1. hexagonal Cs3 I9 Zr2 [P63/mmc, No. 194]: r2SCAN+rVV10 formation energy -1.43 eV/atom
2. cubic Cd1 Cu3 Fe4 O12 [Im-3, No. 204]: r2SCAN+U formation energy -1.21 eV/atom
3. tetragonal O9 Pb3 Ti2 Zr1 [P4mm, No. 99]: r2SCAN+rVV10 (remark: doubtful: it relaxed to a cell whose proportions differ from the given one's by over 8%) formation energy -2.65 eV/atom
4. monoclinic Pb1 Se3 Sn2 [P21/m, No. 11]: PBEsol formation energy -0.41 eV/atom
5. orthorhombic B1 Ge2 Li2 Ru2 [Cmcm, No. 63]: r2SCAN formation energy -0.20 eV/atom
6. triclinic Li1 O10 V4 [P1, No. 1]: r2SCAN+U formation energy -2.33 eV/atom
7. monoclinic Ca1 F4 Mn1 [P21/c, No. 14]: PBEsol formation energy -3.07 eV/atom
8. monoclinic Mo1 Pt1 Se6 V1 [Cm, No. 8], freestanding sheet, 1-layer slab: rMS-RPBEl (remark: doubtful: it includes the strain energy of another functional's geometry) formation energy -0.46 eV/atom
9. tetragonal Ga1 Ir2 Ta1 [I4/mmm, No. 139]: PET-MAD-S 1.6 (machine-learned potential) formation energy -0.66 eV/atom
10. NaGaTe2 [I-42d]: r2SCAN formation energy -0.72 eV/atom
11. trigonal Rh2 S6 Sr1 [P-31m, No. 162]: HSE06 formation energy -0.59 eV/atom
12. monoclinic Re4 Si7 [Cm, No. 8]: HSE06, corrected for spin-orbit coupling formation energy -0.50 eV/atom
13. wolframite-type manganese molybdate [P2/c, No. 13]: HSE06 formation energy -2.00 eV/atom; vs experiment: MnMoO4 (C2/m): formation enthalpy = -290.7 kcal/mol, or -2.101 eV/atom (298 K)
14. tetragonal Ba3 O5 Ti1 [I4/mcm, No. 140]: r2SCAN formation energy -3.18 eV/atom
15. cubic Be4 O7 S1 [F-43m, No. 216]: LDA formation energy -2.29 eV/atom
16. tetragonal B1 Co1 Ta4 [P4/mcc, No. 124]: r2SCAN formation energy -0.34 eV/atom
17. Ba2Zn3CdO6 [C2]: PBEsol+D3(BJ) formation energy -1.87 eV/atom
18. Ca3Pt8Ga [R3m]: r2SCAN formation energy -0.85 eV/atom
19. monoclinic O6 Sr3 Ta1 [C2/m, No. 12]: r2SCAN formation energy -2.97 eV/atom
20. monoclinic In2 S5 [C2/m, No. 12]: r2SCAN+rVV10 formation energy -0.33 eV/atom
21. Cr3Zn [Cmmm]: MS-PBEl (remark: doubtful: it includes the strain energy of another functional's geometry) formation energy 0.23 eV/atom
22. Na6(PF6)F6 [P-1]: r2SCAN formation energy -2.74 eV/atom
23. tetragonal Mn1 Ni15 Sn4 [P4/mmm, No. 123]: r2SCAN formation energy -0.13 eV/atom
24. cubic Ir1 La3 Mg3 [Fd-3m, No. 227]: r2SCAN formation energy -0.39 eV/atom